Simulation summary

Task: estimate the GGA-PBEsol result for N3 Ta1 W2 (R32).
Answer: lowest zone-centre optic mode frequency (negative when imaginary) 143.8 cm^-1, coefficient of linear expansion at room temperature averaged over the three principal axes 6.171 10⁻⁶/K, linear thermal expansivity normal to the c-axis at room temperature 6.134 10⁻⁶/K, CTE ∥ c at room temperature 6.244 10⁻⁶/K, Grüneisen γ(300 K) 2.213 and isobaric heat capacity C_p at room temperature 122.58 J/(mol K)

Q: What does GGA-PBEsol give for Bi1 Ir1 Ti1 (F-43m)?
A: The lowest zone-centre optic mode frequency (negative when imaginary) is 165.3 cm^-1, the coefficient of linear expansion at room temperature averaged over the three principal axes is 7.538 10⁻⁶/K, the Grüneisen γ(300 K) is 1.774, the isobaric heat capacity C_p at room temperature is 71.79 J/(mol K), the entropy (298.15 K) is 106.86 J/(mol K) and the extraordinary minus ordinary refractive index is 0.000.

Q: What does GGA-PBEsol give for Cl4 K2 Pt1 (P4/mmm)?
A: The lowest zone-centre optic mode frequency (negative when imaginary) is 80.33 cm^-1, the coefficient of linear expansion at room temperature averaged over the three principal axes is 44.98 10⁻⁶/K, the linear thermal expansivity normal to the c-axis at room temperature is 32.59 10⁻⁶/K, the CTE ∥ c at room temperature is 69.75 10⁻⁶/K, the Grüneisen γ(300 K) is 1.399 and the isobaric heat capacity C_p at room temperature is 174.37 J/(mol K).
In the lab, Cl4 K2 Pt1 (P4/mmm) shows a heat capacity of 180.2 J/(mol K) (298 K).

Q: What does r²SCAN give for Au2 Cd1 (Immm)?
A: The lowest zone-centre optic mode frequency (negative when imaginary) is 61.41 cm^-1, the coefficient of linear expansion at room temperature averaged over the three principal axes is 24.11 10⁻⁶/K, the Grüneisen γ(300 K) is 3.782, the isobaric heat capacity C_p at room temperature is 80.40 J/(mol K) and the entropy (298.15 K) is 154.29 J/(mol K).

Q: What does GGA-PBEsol give for As2 B3 Sb1 (P3m1)?
A: The lowest zone-centre optic mode frequency (negative when imaginary) is 97.38 cm^-1, the coefficient of linear expansion at room temperature averaged over the three principal axes is 4.259 10⁻⁶/K, the linear thermal expansivity normal to the c-axis at room temperature is 4.395 10⁻⁶/K, the CTE ∥ c at room temperature is 3.987 10⁻⁶/K, the Grüneisen γ(300 K) is 0.817 and the isobaric heat capacity C_p at room temperature is 107.04 J/(mol K).

Task: estimate the r²SCAN result for Ru1 Si1 Ti1 (Pnma).
Answer: lowest zone-centre optic mode frequency (negative when imaginary) 98.92 cm^-1, coefficient of linear expansion at room temperature averaged over the three principal axes 6.186 10⁻⁶/K, Grüneisen γ(300 K) 1.433, isobaric heat capacity C_p at room temperature 66.99 J/(mol K) and entropy (298.15 K) 75.48 J/(mol K)

Task: estimate the PET-OMAD-S (machine-learned potential) result for C2 In4 S1 Se1 (I-4).
Answer: lowest zone-centre optic mode frequency (negative when imaginary) 63.15 cm^-1, coefficient of linear expansion at room temperature averaged over the three principal axes 5.977 10⁻⁶/K, Grüneisen γ(300 K) 0.830, isobaric heat capacity C_p at room temperature 172.00 J/(mol K) and entropy (298.15 K) 245.12 J/(mol K)

Task: estimate the r²SCAN result for Al1 Cu2 Ni1 (P4/mmm).
Answer: lowest zone-centre optic mode frequency (negative when imaginary) 186.8 cm^-1, coefficient of linear expansion at room temperature averaged over the three principal axes 12.64 10⁻⁶/K, Grüneisen γ(300 K) 1.917, isobaric heat capacity C_p at room temperature 94.76 J/(mol K) and entropy (298.15 K) 113.84 J/(mol K)

Task: estimate the PET-OMAD-S (machine-learned potential) result for As1 Ca1 Mg2 Sb1 (P3m1).
Answer: lowest zone-centre optic mode frequency (negative when imaginary) 93.54 cm^-1, coefficient of linear expansion at room temperature averaged over the three principal axes 15.67 10⁻⁶/K, linear thermal expansivity normal to the c-axis at room temperature 14.15 10⁻⁶/K, CTE ∥ c at room temperature 18.71 10⁻⁶/K, Grüneisen γ(300 K) 1.355 and isobaric heat capacity C_p at room temperature 119.60 J/(mol K)

Task: estimate the r²SCAN result for TiSe2 (Fd-3m).
Answer: lowest zone-centre optic mode frequency (negative when imaginary) 50.80 cm^-1, coefficient of linear expansion at room temperature averaged over the three principal axes 15.97 10⁻⁶/K, Grüneisen γ(300 K) 1.296, isobaric heat capacity C_p at room temperature 72.03 J/(mol K) and entropy (298.15 K) 102.93 J/(mol K)

Q: What does GGA-PBEsol give for Mg4 Se1 Te3 (Cmmm)?
A: The lowest zone-centre optic mode frequency (negative when imaginary) is 36.04 cm^-1, the coefficient of linear expansion at room temperature averaged over the three principal axes is 19.66 10⁻⁶/K, the Grüneisen γ(300 K) is 1.929, the isobaric heat capacity C_p at room temperature is 197.84 J/(mol K) and the entropy (298.15 K) is 307.04 J/(mol K).

Task: estimate the GGA-PBEsol result for Au1 La1 S2 (Pnnm).
Answer: lowest zone-centre optic mode frequency (negative when imaginary) 32.76 cm^-1, orientationally averaged electronic relative permittivity ε_r,∞ 8.132, coefficient of linear expansion at room temperature averaged over the three principal axes 8.025 10⁻⁶/K, Grüneisen γ(300 K) 0.771, isobaric heat capacity C_p at room temperature 93.76 J/(mol K) and entropy (298.15 K) 162.36 J/(mol K)

Q: What does GGA-PBEsol give for Ga1 In1 N4 Sc2 (P2/m)?
A: The lowest zone-centre optic mode frequency (negative when imaginary) is 90.83 cm^-1, the coefficient of linear expansion at room temperature averaged over the three principal axes is 10.96 10⁻⁶/K, the Grüneisen γ(300 K) is 2.270, the isobaric heat capacity C_p at room temperature is 162.80 J/(mol K) and the entropy (298.15 K) is 159.12 J/(mol K).

Task: estimate the PET-OMAD-S (machine-learned potential) result for Co1 Si1 (C2/m).
Answer: lowest zone-centre optic mode frequency (negative when imaginary) 222.2 cm^-1, coefficient of linear expansion at room temperature averaged over the three principal axes 9.430 10⁻⁶/K, Grüneisen γ(300 K) 1.791, isobaric heat capacity C_p at room temperature 43.94 J/(mol K) and entropy (298.15 K) 46.62 J/(mol K)
Experimentally, Co1 Si1 (P213) has a linear thermal expansion coefficient of 11.1 10⁻⁶/K (293 to 1073 K), a heat capacity of 44.335 J/(mol K) (298.15 K) and a standard entropy of 10.3 cal/(mol K) (single crystal, 298 K).

Q: What does r²SCAN give for Ba2 Bi1 I1 (R-3m)?
A: The lowest zone-centre optic mode frequency (negative when imaginary) is 50.66 cm^-1, the coefficient of linear expansion at room temperature averaged over the three principal axes is 21.50 10⁻⁶/K, the Grüneisen γ(300 K) is 1.506, the isobaric heat capacity C_p at room temperature is 101.72 J/(mol K) and the entropy (298.15 K) is 219.88 J/(mol K).

Task: estimate the PET-OMAD-S (machine-learned potential) result for C4 Hf3 Ti1 (Pmmm).
Answer: lowest zone-centre optic mode frequency (negative when imaginary) 131.9 cm^-1, coefficient of linear expansion at room temperature averaged over the three principal axes 6.236 10⁻⁶/K, Grüneisen γ(300 K) 1.640, isobaric heat capacity C_p at room temperature 152.00 J/(mol K) and entropy (298.15 K) 152.64 J/(mol K)

Task: estimate the GGA-PBEsol result for Mg1 N1 Sc3 (Pm-3m).
Answer: lowest zone-centre optic mode frequency (negative when imaginary) 191.8 cm^-1, coefficient of linear expansion at room temperature averaged over the three principal axes 8.574 10⁻⁶/K, Grüneisen γ(300 K) 1.185, isobaric heat capacity C_p at room temperature 114.15 J/(mol K) and entropy (298.15 K) 124.35 J/(mol K)

Q: What does r²SCAN give for Ba1 O3 Se1 (P21/m)?
A: The lowest zone-centre optic mode frequency (negative when imaginary) is 69.02 cm^-1, the coefficient of linear expansion at room temperature averaged over the three principal axes is 19.85 10⁻⁶/K, the Grüneisen γ(300 K) is 1.529, the isobaric heat capacity C_p at room temperature is 102.75 J/(mol K) and the entropy (298.15 K) is 136.00 J/(mol K).
In experiments on it, the standard entropy is 145.6 J/(mol K) (single crystal, 298 K, derived from solubility and formation enthalpy).

Q: What does r²SCAN give for TiPdSi (F-43m)?
A: The lowest zone-centre optic mode frequency (negative when imaginary) is 262.9 cm^-1, the coefficient of linear expansion at room temperature averaged over the three principal axes is 7.138 10⁻⁶/K, the Grüneisen γ(300 K) is 1.528, the isobaric heat capacity C_p at room temperature is 67.50 J/(mol K) and the entropy (298.15 K) is 76.02 J/(mol K).

Q: What does r²SCAN give for A15 Ti3Au?
A: The lowest zone-centre optic mode frequency (negative when imaginary) is 106.1 cm^-1, the coefficient of linear expansion at room temperature averaged over the three principal axes is 9.045 10⁻⁶/K, the Grüneisen γ(300 K) is 1.685, the isobaric heat capacity C_p at room temperature is 96.84 J/(mol K) and the entropy (298.15 K) is 124.64 J/(mol K).

Q: What does PET-OMAD-S (machine-learned potential) give for Al1 Cu3 (P63/mmc)?
A: The lowest zone-centre optic mode frequency (negative when imaginary) is 110.5 cm^-1, the coefficient of linear expansion at room temperature averaged over the three principal axes is 19.77 10⁻⁶/K, the linear thermal expansivity normal to the c-axis at room temperature is 21.57 10⁻⁶/K, the CTE ∥ c at room temperature is 16.19 10⁻⁶/K, the Grüneisen γ(300 K) is 2.428 and the isobaric heat capacity C_p at room temperature is 97.08 J/(mol K).
Experiment gives Al1 Cu3 (phase not stated) a heat capacity of 97.24 J/(mol K) (290 to 373 K, mean over 17-100 C).

Q: What does GGA-PBEsol give for cubic TiS2?
A: The lowest zone-centre optic mode frequency (negative when imaginary) is 80.36 cm^-1, the coefficient of linear expansion at room temperature averaged over the three principal axes is 15.04 10⁻⁶/K, the Grüneisen γ(300 K) is 1.210, the isobaric heat capacity C_p at room temperature is 67.74 J/(mol K) and the entropy (298.15 K) is 76.83 J/(mol K).
In experiments on TiS2 (A (low-temperature solid), P-3m1), the heat capacity is 67.91 J/(mol K) (298 K). In experiments on TiS2 (C6, P-3m1), the linear thermal expansion coefficient is 19.4 10⁻⁶/K (along c, 298 K, Ti1+xS2, x near 0). In experiments on TiS2 (α, P-3m1), the standard entropy is 18.73 cal/(mol K) (298 K).

Task: estimate the r²SCAN result for Cd1 Mg3 O4 (Pmmm).
Answer: lowest zone-centre optic mode frequency (negative when imaginary) 114.9 cm^-1, coefficient of linear expansion at room temperature averaged over the three principal axes 11.51 10⁻⁶/K, Grüneisen γ(300 K) 1.778, isobaric heat capacity C_p at room temperature 161.20 J/(mol K) and entropy (298.15 K) 144.64 J/(mol K)

Task: estimate the GGA-PBEsol result for Mg1 Mo1 Rh2 (P4/mmm).
Answer: lowest zone-centre optic mode frequency (negative when imaginary) 136.5 cm^-1, coefficient of linear expansion at room temperature averaged over the three principal axes 10.44 10⁻⁶/K, Grüneisen γ(300 K) 2.067, isobaric heat capacity C_p at room temperature 95.68 J/(mol K) and entropy (298.15 K) 119.96 J/(mol K)